DFT results

| Compound | Space group | System | Method | Result |
|---|---|---|---|---|
| Al3Ge2La3Ru | P-62m | - | r2SCAN | reflectance at a wavelength of 450 nm 53 %; reflectance at a wavelength of 550 nm 51 %; reflectance at a wavelength of 633 nm 48 %; reflectance at a wavelength of 650 nm 48 % |
| HfScZn2 | P4/mmm | - | r2SCAN | mean net atomic charge of Sc from Bader analysis 1.43 e; mean net atomic charge of Hf from Bader analysis 1.07 e; mean net atomic charge of Zn from Bader analysis -1.25 e |
| HfPd4Al5 | P4/mmm | - | r2SCAN | ε_2 at 0.5 eV excluding the intraband (Drude) term 98; ε_2 at 0.75 eV excluding the intraband (Drude) term 50; ε_2 at 1 eV excluding the intraband (Drude) term 30; ε_2 at 1.25 eV excluding the intraband (Drude) term 16; ε_2 at 1.5 eV excluding the intraband (Drude) term 14; ε_2 at 2 eV excluding the intraband (Drude) term 11 |
| Ta5Ru | P4/mmm | - | r2SCAN | V/N 17.2 Å³ per atom |
| CuIrMnS4 | Imma | 193Ir Mössbauer spectrum | r2SCAN | isomeric shift of iridium referred to Ir metal -0.71 mm/s |
| Hg4TeS3 | I-42m | start: HSE06 | G0W0 from HSE06 with spin-orbit coupling | G0W0 class margin 0.16 eV; signed inversion gap at the G0W0 level (negative when bands are inverted) 0.16 eV |
| GaSb(100) [F-43m] on AlInAs2(001) [P-4m2] [zincblende (100)], lattice match 4 | - | - | r²SCAN+rVV10 | shortest interatomic distance across the interface 2.47 Å |
| ThOTe(001) [P4/nmm]/Lu2O3(110) [Ia-3] junction | - | - | r²SCAN+rVV10 with HSE06 band edges | valence band step from Lu2O3 to ThOTe 0.96 eV; conduction band step from Lu2O3 to ThOTe -4.21 eV |
| SiTe5Y5 | C2/m | - | r²SCAN+rVV10 | bare conduction-electron plasma energy E_p 2.67 eV; lowest unscreened intraband plasma energy over electric-field directions 2.40 eV; lowest plasmon energy ħω_pl 0.93 eV; width of the transparent region above the plasmon frequency 0.30 eV; solar absorptance of an opaque sample 68 %; visible transmittance T_vis at a film thickness of 10 nm 54 % |
| C3H5BrN2O | P21/c | - | r²SCAN+rVV10 | bulk modulus B 16 GPa |
| Ce3HoNa4S8 | R-3m | - | r2SCAN | m_e* 1.30 m_e |
| Ru2VZr | Fm-3m | - | r2SCAN | ε_1 at 633 nm 12; ε″(633 nm) 36 |
| Ag2AuMg3 | P4/mmm | - | vdW-DF | heat of formation -0.39 eV atom⁻¹ |
| Ba4AgAu2Bi | R-3m | - | r²SCAN+SOC | density of states N(E) averaged over approximately E_F ± 0.4 eV 0.549 states/eV per atom |
| LuNi4Pd5Ti2 | P4/mmm | - | r2SCAN | net spin moment 0.00 μ_B/atom |
| Zr3RuB7 | Cmcm | - | r2SCAN | heat of formation -0.86 eV atom⁻¹ |